Computed values

[r²SCAN] TiNi3-type ThPd3 (P63/mmc): unit-cell volume = 296.2 Å³, number of atoms in the cell = 16, volume per atom = 18.51 Å³
[PET-OMat-S (machine-learned potential)] B2 AuLi: unit-cell volume = 30.51 Å³, number of formula units Z = 1
[r²SCAN] LaRhSi2 (Cmcm): unit-cell volume (Z = 4) = 308.9 Å³
[r²SCAN] Sc3Mg2ZrSi4 (Cmcm): unit-cell volume = 738.8 Å³, number of formula units Z = 4
[r²SCAN] Cu5Si2 (P21/m): unit-cell volume = 864.5 Å³, number of atoms in the cell = 70
[r²SCAN] Ni3PtCu4 (P2/m): unit-cell volume = 93.55 Å³, number of atoms in the cell = 8
[LDA] YMg3Pt4Sb4 (P-43m): unit-cell volume (Z = 1) = 249.9 Å³, volume per atom = 20.83 Å³
[r²SCAN] Tb3FeCr2Te4 (P4mm): unit-cell volume (10 atoms) = 243.6 Å³, volume per atom = 24.36 Å³
[GGA-PBEsol] B2 VFe: unit-cell volume (Z = 1) = 22.87 Å³, volume per atom = 11.43 Å³
[PBE+D3] boron subphosphide (B6P) (R-3m): unit-cell volume (hexagonal axes) = 360.8 Å³, number of atoms in the cell = 42
[RPBE] TaNbN2 (Pmma): unit-cell volume = 87.98 Å³, number of formula units Z = 2
[HSE] Cu3SbS3 (R3c): unit-cell volume (hexagonal axes, 42 atoms) = 825.3 Å³, volume per atom = 19.65 Å³
[r²SCAN+rVV10] I-AuBr (I41/amd): unit-cell volume = 441.0 Å³, number of formula units Z = 8
[r²SCAN] SrCu4Zn2 (Pnma): unit-cell volume (28 atoms) = 439.0 Å³
[PET-OMat-S (machine-learned potential)] CaIrSn2 (Cmcm): unit-cell volume = 366.2 Å³, number of formula units Z = 4, volume per atom = 22.89 Å³
[r²SCAN] BaLa2MnO5 (P4/mbm): unit-cell volume (Z = 2) = 285.8 Å³, volume per atom = 15.88 Å³